First-principles data

| Crystal | Space group | Theory | Result |
|---|---|---|---|
| BaSc2As2 | #139 | LDA | unit-cell volume (10 atoms) 251.2 Å³ |
| LaBi4CrV5W3O32 | #1 | r²SCAN+rVV10 | unit-cell volume 586.5 Å³; number of formula units Z 1; volume per atom 12.75 Å³ |
| ordered Hf0.5Zr0.5O2 | #115 | PBE | unit-cell volume 68.25 Å³; number of atoms in the cell 6 |
| Al6P5As | #25 | GFN1-xTB (tight binding) | unit-cell volume (Z = 1) 257.4 Å³; volume per atom 21.45 Å³ |